Simulation summary

According to DFT (LDA), HfZrNi4B4 in Cmmm (remark: doubtful: it includes the strain energy of another functional's geometry) has an enthalpy of mixing ΔH_mix from the I4/mmm end members HfNi2B2 and ZrNi2B2 of 0.626 meV per atom.